Calculations on CsTaWO$_6$ (P4$_1$, #76) with r2SCAN yield a total magnetic moment of 0.00 μB/formula unit. Calculations on ScAuSi (P-6m2, #187) with r2SCAN yield a total magnetic moment of 0.00 μB/formula unit. With PBEsol, we obtain for Zr3Pb (Cmcm) a total magnetic moment of 0.00 μB/formula unit. Calculations on ZrTaCoSi$_2$ (I-4m2, #119) with PBEsol (remark: another spin order may be lower) yield a total magnetic moment of 1.55 μB/formula unit. With HSE06, we obtain for CoMn$_3$O$_4$ (Pm, #6) a total magnetic moment of 2.0 μB/formula unit. With HLE17, we obtain for Fe$_2$BiNbO$_6$ (R3, #146) (remark: another spin order may be lower) a total magnetic moment of 8.00 μB/formula unit. Calculations on Pd9Se8 (Fm-3m) with r2SCAN yield a total magnetic moment of 0.00 μB/formula unit. Calculations on Co2FeAl (Fm-3m) with PBE yield a total magnetic moment of 4.99 μB/formula unit. With r2SCAN, we obtain for Sc8As4Se3 (C2/m) a total magnetic moment of 0.00 μB/formula unit. With r2SCAN, we obtain for NbOsGe (F-43m, #216) a total magnetic moment of 0.00 μB/formula unit. Calculations on RbBaTiNbO$_6$ (R3m, #160) with r2SCAN yield a total magnetic moment of 0.00 μB/formula unit. Calculations on B-type scandium oxide (C2/m, #12) with HSE06 yield a total magnetic moment of 0.00 μB/formula unit. With PBEsol, we obtain for Ti$_6$Ni$_{17}$Ge$_4$Si$_3$ (I4mm, #107) a total magnetic moment of 0.00 μB/formula unit. Calculations on SnTe7S16 (R-3m) with HSE06+D3 yield a total magnetic moment of 0.00 μB/formula unit. Calculations on BaFe$_2$Ga$_9$ (P6/mmm, #191) with r2SCAN yield a total magnetic moment of 0.00 μB/formula unit. With r2SCAN, we obtain for CuHf$_2$O$_5$ (P-6m2, #187) a total magnetic moment of 0.00 μB/formula unit.